First-principles data

When Rb4NbO4 (I-4) is calculated with r2SCAN+rVV10, the hull distance is 91 meV per atom, the energy of cohesion is 4.42 eV atom⁻¹, the DOS at the Fermi level is 0.18 per eV per atom, the unrenormalized Sommerfeld coefficient γ$_{0}$ is 3.87 mJ/(mol K²) and the crystallographic density D$_{x}$ is 3.13 g/cm³.
We ran DFT-r2SCAN on TaMnNiPt intermetallic (Pmmm) and found that its hull distance is 93 meV per atom, its energy of cohesion is 5.81 eV atom⁻¹, its DOS at the Fermi level is 0.29 per eV per atom, its unrenormalized Sommerfeld coefficient γ$_{0}$ is 2.76 mJ/(mol K²), its crystallographic density D$_{x}$ is 14.74 g/cm³ and its formation energy with SOC is -0.435 eV atom⁻¹.
We ran DFT-r2SCAN on Zr$_{5}$CuIn$_{4}$ intermetallic (P4/mmm) and found that its hull distance is 34 meV per atom, its energy of cohesion is 4.56 eV atom⁻¹, its DOS at the Fermi level is 0.57 per eV per atom, its unrenormalized Sommerfeld coefficient γ$_{0}$ is 13.4 mJ/(mol K²) and its crystallographic density D$_{x}$ is 7.76 g/cm³.
When Y$_{5}$Ag$_{2}$Si$_{2}$ (yttrium silver silicide) (Cmce) is calculated with DFT-r2SCAN, the hull distance is 56 meV per atom, the energy of cohesion is 4.50 eV atom⁻¹, the DOS at the Fermi level is 0.72 per eV per atom, the unrenormalized Sommerfeld coefficient γ$_{0}$ is 15.39 mJ/(mol K²) and the crystallographic density D$_{x}$ is 5.39 g/cm³.
When NaHgPO$_{4}$ (Cmcm) is calculated with DFT-r2SCAN, the vib. entropy (50 K) is 19.6 J/(mol K), the vib. entropy (100 K) is 53.2 J/(mol K), the vib. entropy (200 K) is 112.7 J/(mol K), the vib. entropy (298 K) is 158.9 J/(mol K), the vib. entropy (600 K) is 258.3 J/(mol K) and the vib. entropy (1000 K) is 341.6 J/(mol K).
We ran PBEsol+DMFT on molybdenum diarsenide (MoAs2) (C2/m) (started as C2/m) and found that its γ$_{el}$ is 2.682 mJ/(mol K²).
We ran DFT-r2SCAN on LaNiRhZn intermetallic (R3m) and found that its hull distance is 76 meV per atom, its energy of cohesion is 4.36 eV atom⁻¹, its DOS at the Fermi level is 0.62 per eV per atom, its unrenormalized Sommerfeld coefficient γ$_{0}$ is 5.84 mJ/(mol K²) and its crystallographic density D$_{x}$ is 7.91 g/cm³.
When Hf$_{3}$Mo$_{2}$C$_{3}$N$_{2}$ (I4/mmm) is calculated with PBEsol+DMFT, the γ$_{el}$ is 10.42 mJ/(mol K²).
When Mg$_{4}$PtGa$_{3}$ intermetallic (Pmm2) is calculated with DFT-r2SCAN, the hull distance is 72 meV per atom, the energy of cohesion is 3.00 eV atom⁻¹, the DOS at the Fermi level is 0.31 per eV per atom, the unrenormalized Sommerfeld coefficient γ$_{0}$ is 5.76 mJ/(mol K²), the crystallographic density D$_{x}$ is 5.66 g/cm³ and the formation energy with SOC is -0.361 eV atom⁻¹.
When Cu$_{3}$Te$_{2}$Se (Imm2) is calculated with DFT-r2SCAN, the hull distance is 28 meV per atom, the energy of cohesion is 3.23 eV atom⁻¹, the DOS at the Fermi level is 0.71 per eV per atom, the unrenormalized Sommerfeld coefficient γ$_{0}$ is 10.08 mJ/(mol K²), the crystallographic density D$_{x}$ is 6.27 g/cm³ and the formation energy with SOC is -0.099 eV atom⁻¹.
When CaLaMgZn intermetallic (F$\bar{4}$3m) is calculated with DFT-r2SCAN, the hull distance is 45 meV per atom, the energy of cohesion is 2.47 eV atom⁻¹, the DOS at the Fermi level is 0.88 per eV per atom, the unrenormalized Sommerfeld coefficient γ$_{0}$ is 8.32 mJ/(mol K²) and the crystallographic density D$_{x}$ is 3.96 g/cm³.
We ran r2SCAN+rVV10 on amorphous As26Se74 (remark: a learned potential made the glass) and found that its vibrational entropy (300 K) is 5.18 k_B per atom and its ZPE is 25.3 meV per atom.